Zn3N2 (space group R-3c) by r2SCAN meta-GGA => unit cell volume (hexagonal axes) 339.2 Å³, number of formula units Z 6, volume per atom 11.31 Å³
Cs2NaInH6 (space group Fm-3m) by PET-MAD-S 1.6+D3(BJ) (machine-learned potential) => volume of the unit cell (40 atoms) 680.1 Å³
Al4 Pd2 Zn1 (space group No. 123) by r2SCAN meta-GGA => unit cell volume (7 atoms) 108.6 Å³
cubic dimagnesium silicide by BEEF-vdW => conventional cell volume 256.5 Å³, number of formula units Z 4
Ag1 Al1 Hf1 Pd1 (space group No. 216) by HSE06 hybrid DFT => volume of the conventional unit cell (Z = 4) 272.1 Å³
Mo1 Sc2 Si2 (space group No. 127) by DFT (PBEsol) => unit cell volume 167.2 Å³, number of formula units Z 2
Ge1 Hf1 O8 Si1 Zr1 (space group No. 119) by SevenNet-0 (machine-learned potential) => conventional cell volume (24 atoms) 278.4 Å³, volume per atom 11.60 Å³
ordered Zr0.75Ti0.25S2 (space group No. 166) by r²SCAN+rVV10 => unit cell volume (hexagonal axes, 36 atoms) 812.3 Å³, volume per atom 22.56 Å³
Ag1 In1 Sn2 (space group No. 123) by TM => cell volume V 92.75 Å³, number of formula units Z 1, volume per atom 23.19 Å³
Co1 Mn2 Si1 (space group No. 139) by SevenNet-l3i5 (machine-learned potential) => cell volume V (Z = 4) 179.3 Å³, volume per atom 11.21 Å³
rutile tantalum(IV) oxide (space group No. 136) by DFT (PBE) => volume of the unit cell (6 atoms) 72.06 Å³, volume per atom 12.01 Å³
Cu4 Nb1 Rh1 (space group No. 216) by DFT (PBEsol) => volume of the conventional unit cell (Z = 4) 300.0 Å³
B5 Ti2 (space group No. 12) by DFT (PBE) => volume of the unit cell (Z = 4) 232.7 Å³
F6 Li1 Ru1 (space group No. 149) by DFT-LDA => volume of the conventional unit cell 86.43 Å³, number of formula units Z 1
Ge1 Ir1 (space group No. 62) by HSE06 hybrid DFT => volume of the conventional unit cell 122.6 Å³, number of atoms in the cell 8
GST225 (Ge2Sb2Te5) (space group No. 8) by r2SCAN meta-GGA (remark: doubtful: the k-mesh, or the interpolation on it, may be too coarse) => unit cell volume (Z = 2) 578.6 Å³
Ag3 Cu3 Mn2 O10 (space group No. 12) by r²SCAN+U => unit-cell volume (36 atoms) 449.3 Å³, volume per atom 12.48 Å³
MgGeZn2O4 (space group P-42m) by SevenNet-0 (machine-learned potential) => unit cell volume 107.9 Å³, number of formula units Z 1
Al4 As2 N1 P1 (space group No. 25) by r2SCAN meta-GGA => cell volume V (8 atoms) 146.8 Å³, volume per atom 18.35 Å³
Sn3SiO8 (space group Immm) by r2SCAN meta-GGA => cell volume V 264.3 Å³, number of formula units Z 2
TaMo (space group P4/nmm) by PET-OMat-S (machine-learned potential) => volume of the conventional unit cell 67.61 Å³, number of formula units Z 2, volume per atom 16.90 Å³
Ge1 S7 Ta1 W1 (space group No. 1) by r²SCAN+rVV10 => conventional cell volume 1707 Å³, number of formula units Z 8
Co1 Cu10 Ni3 (space group No. 5) by MACE-MPA-0 (machine-learned potential) => unit cell volume (Z = 2) 326.6 Å³
Cu1 N2 P1 (space group No. 43) by DFT (PBEsol) (remark: doubtful: it relaxed to a cell whose proportions differ from the given one's by over 8%) => unit cell volume 302.9 Å³, number of atoms in the cell 32, volume per atom 9.464 Å³